[r²SCAN] CdMg₄O₅ (C2/m): effective mass of electrons = 0.34 mₑ
[r²SCAN] NaYTe4O10 (P42/nbc): effective mass of electrons = 0.58 mₑ
[r²SCAN] SnPtO4 (I41md): effective mass of electrons = 0.46 mₑ
[r2SCAN+rVV10] Ag₅AsSe₄ (P1): effective mass of electrons = 0.43 mₑ
[r²SCAN] Sr2Ca4TeS5 (C2) (remark: doubtful): effective mass of electrons = 0.43 mₑ
[r2SCAN+rVV10] Au3F8 (P21/c): effective mass of electrons = 6.70 mₑ
[r2SCAN+rVV10] C₁₀H₁₂S₄ (P-1): effective mass of electrons = 2.20 mₑ
[r2SCAN+rVV10] Cl₆Rb₅Tl (C2/m): effective mass of electrons = 1.20 mₑ
[HSE06] AgCaLaTe₃ (P2₁/m): effective mass of electrons = 0.36 mₑ
[rev-vdW-DF2] nitrogen (N) (C2/c), at p = 6 GPa (remark: doubtful): effective mass of electrons = 1.57 mₑ
[HSE06] BeMn3Te4 (Cm): effective mass of electrons = 0.44 mₑ
[r2SCAN+rVV10] Br₂I₄NbRb₂ (C2/m): effective mass of electrons = 1.80 mₑ
[PBEsol+D3(BJ)] chalcopyrite magnesium silicon phosphide: effective mass of electrons = 0.34 mₑ
[r²SCAN] NpO₆SrTi (P-31c): effective mass of electrons = 15.00 mₑ
[r²SCAN] H₇Na₃Si (C2/m): effective mass of electrons = 0.48 mₑ
[r2SCAN+rVV10] Pb₄SSeTe₂ (P2/m): effective mass of electrons = 0.18 mₑ
[r²SCAN] BaCaF₆Zn (Imma): effective mass of electrons = 0.55 mₑ
[HSE06] RbSbSr (P4/nmm): effective mass of electrons = 0.23 mₑ
[r²SCAN] BrCa₂O₄V (Pbcm): effective mass of electrons = 10.00 mₑ
[rVV10] C₁₆H₆S₆ (C2/c), at p = 1.5 GPa: effective mass of electrons = 2.37 mₑ
[r2SCAN+D3(BJ)-ATM] AgNbO₄Rb₂ (I-4): effective mass of electrons = 0.71 mₑ
[mBJ] sodium bismuth titanate (NaBiTi₂O₆) (P4mm) (remark: doubtful): effective mass of electrons = 1.15 mₑ
[HLE16] Br₄Cl₂NaRbTe (C2) (remark: doubtful): effective mass of electrons = 3.63 mₑ
[r2SCAN+rVV10] Cs2MgCrS4 (Fddd): effective mass of electrons = 7.90 mₑ